First-principles data

Formula; Symmetry; Method; FM stabilisation energy against the most favourable competing order [meV per magnetic atom]
K3Mg2Mn4P9Zn6; Cm; DFT (r2SCAN); -174